Calculated properties

r2SCAN meta-GGA gives a neutral platinum vacancy (V(Pt)) (site 4 of 4) in Mg2Pt9Ni (P4/mmm) (cell size N_atoms = 48) a mean outward relaxation of the nearest neighbours around the defect of -0.052 angstrom and a maximum host-atom displacement of 0.104 angstrom.

r2SCAN meta-GGA gives a neutral carbon vacancy (V(C)) (site 2 of 2) in Zr4C3O (Cmmm) (cell size N_atoms = 32) a mean outward relaxation of the nearest neighbours around the defect of 0.083 angstrom and a maximum host-atom displacement of 0.109 angstrom.